r²SCAN+rVV10 run on LaYO3(100) grown on MnF2(100) finished: ideal work of separation = 1.39 J/m2, shortest distance across the interface = 1.96 angstrom, interface dipole potential = -1.96 eV
r²SCAN+rVV10 run on Na3Sb(10-10) grown on YCrO3(110) finished: ideal work of separation = 1.19 J/m2, shortest distance across the interface = 2.22 angstrom, interface dipole potential = -1.72 eV